DFT results

Compound  Space group  Case  Functional  Remark  Result
RbBiSTe  R3m  -  PBEsol  -  elastic stiffness c33 53.12 GPa; elastic stiffness c44 20.47 GPa; Poisson's ratio (Voigt–Reuss–Hill average) 0.269; longitudinal sound speed in the polycrystalline material 3.145 km/s; speed of sound (shear waves, polycrystal) 1.768 km/s; Debye temperature from elastic constants 183.3 K
KTlBaCl6  P-31c  -  r²SCAN+rVV10  -  energy above the convex hull 69 meV/atom; cohesive energy per atom 3.38 eV atom⁻¹; mass density 3.38 g/cm^3; E_form (SOC) -1.881 eV atom⁻¹
Be2PoTe  Pmc2_1  -  HSE06  -  calculated VBM–CBM gap 2.38 eV
1:2 ordered perovskite barium magnesium tantalate  -  -  optB88-vdW  -  calculated minimum direct band gap 3.55 eV
iron(II) sulfide  P-6m2  at 3 GPa  PBEsol  not the ground state  magnetization M 1.02 μB per atom
LiAg3O2  Ibam  electrons  r²SCAN with spin–orbit coupling  The undoped crystal's own electrons and holes change the coefficient by 10 μV/K or more up to 10¹⁸ per cm³ at 900 K, and the second set's often at heavier doping and lower temperature too. Those values hang on the gap, and on giving electrons and holes the same relaxation time. r2SCAN usually makes a gap too narrow. HSE06 gives these bands a gap of 1.83 eV  absolute Seebeck coefficient S(T = 300 K) at doping level N = 1e+18 cm⁻³ -512 μV/K; absolute Seebeck coefficient S(T = 300 K) at doping level N = 1e+19 cm⁻³ -316 μV/K; absolute Seebeck coefficient S(T = 300 K) at doping level N = 1e+20 cm⁻³ -135 μV/K; absolute Seebeck coefficient S(T = 300 K) at doping level N = 1e+21 cm⁻³ -33 μV/K
ScWN3  P2_1/m  W-on-N antisite defect (W_N), defect on 2e at 0.78, 0.25, 0.76, at the chemical potentials of the phases the host would decompose to  r²SCAN with HSE06 band edges  further charges may be stable  E_f(q = +1, EF = E_VBM) 4.89 eV
InGeTe3  P-31m  interstitial H, in the growth that favours it most  r²SCAN+rVV10 with HSE06 band edges  -  E_f(q = +1, EF = E_VBM) 0.79 eV; E_f(q = -1, EF = E_VBM) 2.57 eV